We ran r2SCAN meta-GGA on Ba2MnIr3O12 (space group R-3m) and found that its volume of the conventional unit cell (hexagonal axes, Z = 3) is 728.5 Å³.

We ran HSE06 hybrid DFT on SrPb₂SnTe₄ (space group P4/mmm) and found that its unit cell volume (8 atoms) is 278.5 Å³ and its volume per atom is 34.81 Å³.

We ran r2SCAN meta-GGA on V4Cr3Ga (space group P4/mmm) and found that its cell volume V is 103.7 Å³ and its number of formula units Z is 1.

When B4N3As (space group Amm2) is calculated with GFN1-xTB (tight binding) (remark: doubtful: it relaxed to a cell whose proportions differ from the given one's by over 8%), the volume of the unit cell (32 atoms) is 331.7 Å³ and the volume per atom is 10.37 Å³.

We ran r2SCAN meta-GGA on LiCoSeS (space group I2₁2₁2₁) and found that its volume of the conventional unit cell is 323.2 Å³ and its number of atoms in the cell is 16.

When MoPt₂Se₃Te₃ (space group P3m1) is calculated with r2SCAN+rVV10, the volume of the conventional unit cell (9 atoms) is 213.4 Å³.

We ran r2SCAN meta-GGA on Cs₃RbAu₂P₂ (space group Pm) and found that its volume of the conventional unit cell is 274.7 Å³ and its number of atoms in the cell is 8.

We ran MS-B86bl on In₂GaAlSb₄ (space group I-4) and found that its unit cell volume is 518.9 Å³, its number of formula units Z is 2 and its volume per atom is 32.43 Å³.

When V₂MoO₈ (space group Cmm2) is calculated with r2SCAN meta-GGA, the unit cell volume is 289.0 Å³ and the number of atoms in the cell is 22.

When Ta5W3 (space group P4/mmm) is calculated with SevenNet-l3i5 (machine-learned potential), the unit cell volume is 138.9 Å³, the number of formula units Z is 1 and the volume per atom is 17.37 Å³.

When Ca₂IrRhN₂ (space group Pmmm) is calculated with PET-MAD-S 1.6 (machine-learned potential), the unit cell volume (Z = 1) is 98.22 Å³.

When TiTa₂NbC₄ (space group C2/m) is calculated with PET-MAD-S 1.6 (machine-learned potential), the volume of the conventional unit cell (16 atoms) is 174.5 Å³ and the volume per atom is 10.91 Å³.

We ran SevenNet-0 (machine-learned potential) on Ag₃AsS₄ (space group I-42m) and found that its conventional cell volume (Z = 2) is 375.0 Å³.

When GdCoAl₄ (space group Pmma) is calculated with PBE+U, the volume of the unit cell is 207.2 Å³ and the number of formula units Z is 2.

We ran PBEsol, at 300 K with vibrations, on the crystal relaxed again in that on rutile NiF₂ and found that its cell volume V (Z = 2) is 66.06 Å³.

We ran RPBE on WZ AlAs and found that its unit-cell volume is 97.46 Å³ and its number of atoms in the cell is 4.

When Ru₂PtNiAl₄ (space group P4/mmm) is calculated with MACE-MPA-0 (machine-learned potential), the volume of the conventional unit cell (Z = 1) is 107.5 Å³ and the volume per atom is 13.43 Å³.

When DyRuSi (space group Pnma) is calculated with PET-OMat-S (machine-learned potential), the unit cell volume is 215.3 Å³, the number of atoms in the cell is 12 and the volume per atom is 17.95 Å³.

When LiHgO (space group R-3m) is calculated with r2SCAN meta-GGA, the cell volume (hexagonal axes, Z = 6) is 268.7 Å³.

We ran HSE06+D3 on CaO4Cl2 (space group Ccce) and found that its unit cell volume (Z = 4) is 420.2 Å³ and its volume per atom is 15.01 Å³.

We ran MACE-MPA-0 (machine-learned potential) on AuIn (space group P3m1) and found that its unit cell volume is 96.69 Å³, its number of formula units Z is 2 and its volume per atom is 24.17 Å³.

We ran DFT (PBEsol) on AlPb₂NbO₆ (space group Amm2) and found that its volume of the conventional unit cell is 243.2 Å³, its number of atoms in the cell is 20 and its volume per atom is 12.16 Å³.

We ran GFN1-xTB (tight binding) on TiO2-II (space group Pbcn) and found that its unit cell volume is 109.9 Å³ and its number of formula units Z is 4.

When CaPt2GaSn (space group P4/nmm) is calculated with MACE-MPA-0 (machine-learned potential), the unit cell volume (Z = 2) is 212.1 Å³.